First-principles data

1. monoclinic Nb3W2Si3C in C2/m: r2SCAN+rVV10 volume of the unit cell 504.4 Å³, number of atoms in the cell 36
2. cubic CsPbF3 in Pm-3m: PET-MAD-S 1.6 (machine-learned potential) volume of the unit cell (5 atoms) 112.7 Å³, volume per atom 22.54 Å³
3. orthorhombic Pb3Ge2Se2Te3 in Imm2: r2SCAN+rVV10 volume of the unit cell (Z = 2) 593.6 Å³
4. orthorhombic RbZnAlP2 in Pnma: r2SCAN volume of the unit cell 435.0 Å³, number of atoms in the cell 20
5. orthorhombic NbTiSiGe in Pmm2: PBEsol volume of the unit cell 61.69 Å³, number of atoms in the cell 4, volume per atom 15.42 Å³
6. tetragonal PtCu3 in I4/mmm: MEAM (force field) volume of the unit cell 101.5 Å³, number of formula units Z 2, volume per atom 12.69 Å³
7. half-Heusler MnNiSb in F-43m: r2SCAN volume of the unit cell (12 atoms) 204.4 Å³, volume per atom 17.03 Å³
8. monoclinic InGa3AlAs2Sb3 in Cm: HSE06 volume of the unit cell 549.7 Å³, number of formula units Z 2
9. Sr3Ca3Pb8S14 in Pm: r2SCAN+rVV10 volume of the unit cell 724.9 Å³, number of formula units Z 1
10. trigonal LaTiTaO6 in P-31c: HSE06 volume of the unit cell 242.5 Å³, number of atoms in the cell 18
11. cubic Sc2PdIn in F-43m: WC volume of the unit cell (16 atoms) 302.6 Å³
12. monoclinic PdCo3SiGe3 in Cm: SevenNet-l3i5 (machine-learned potential) volume of the unit cell 222.4 Å³, number of formula units Z 2
13. MgHgIn2F10 in P-1: PBEsol volume of the unit cell 203.3 Å³, number of atoms in the cell 14
14. cubic perovskite potassium tin iodide in Pm-3m: r2SCAN volume of the unit cell 240.2 Å³, number of atoms in the cell 5
15. orthorhombic Ta2MoB4 in Immm: r2SCAN+SOC volume of the unit cell (14 atoms) 141.6 Å³
16. PtPb in P63/mmc: LDA volume of the unit cell 85.40 Å³, number of formula units Z 2